Crystal	Symmetry	Case	Theory	Remark	Result
ZrRhAs	Pnma	(010) surface, 3.9 Å film	DFT-HSE06	doubtful: it includes the strain energy of another functional's geometry	surface energy 1.89 J/m2
Cd4HgS3Te2	Cm	-	DFT-r2SCAN	-	lattice constant a 14.44 Å; lattice constant b 4.364 Å; lattice constant c 10.64 Å; density 5.727 g/cm³; mean distance to the nearest neighbour 2.610 Å; β of the conventional cell 120.0 °
CsPHSe3	C2/m	-	r2SCAN+rVV10 shifted to the HSE06 gap	-	refractive index at 589 nm (at 38° from a) 2.41; refractive index at 589 nm (along b) 2.42; refractive index at 589 nm (at 46° from c) 2.58
AuV7	I4/mmm, no. 139	-	DFT-r2SCAN	-	calculated band gap with spin-orbit coupling 0.00 eV
Au6PtZn10	P-31m, no. 162	-	DFT-r2SCAN	-	calculated band gap 0.00 eV
AlHfZn2	P4/mmm, no. 123	-	DFT-r2SCAN	-	colour CIELAB (L*) 75; colour CIELAB (a*) -2; colour CIELAB (b*) -2; colour CIELAB (C*) 3
cerium(III) vanadium(III) oxide	P21/c, no. 14	-	r2SCAN+U and PBEsol+U	-	highest polar longitudinal frequency 649 cm-1
BGa4P4Sb	R3m, no. 160	pressure: 3 GPa	SevenNet-l3i5 (machine-learned potential)	without LO-TO splitting	highest zone-center phonon frequency 513 cm-1
O8P2SrZr	P-1, no. 2	Li-on-Sr substitution	DFT-HSE06	further charges may be stable	transition level above valence band (0/-1) 0.81 eV; transition level below conduction band (0/-1) 5.28 eV
AsCdPSn	Cc, no. 9	(010) slab	DFT-r2SCAN	-	surface energy 0.62 J/m2
Mg8BeZn7Si16As32	I-4	-	r2SCANh	-	net magnetic moment 0.00 μB/atom
NpO12Tl2U3	R-3m, no. 166	-	r2SCAN shifted to the HSE06 gap	-	refractive index at 589 nm (across c) 2.04; refractive index at 589 nm (along c) 2.13